First-principles data

When TaS2 (tantalum disulfide) (space group R-3m) (-2.4% biaxial strain in the (0001) plane, other dimensions held) is calculated with r2SCAN+D3(BJ), the lowest optical phonon at the zone centre (negative if imaginary) is 236.3 cm⁻¹.
We ran PBEsol+SOC on YCu3P (space group P4mm) and found that its density of states within about 0.2 eV of the Fermi level is 0.383 states/eV per atom.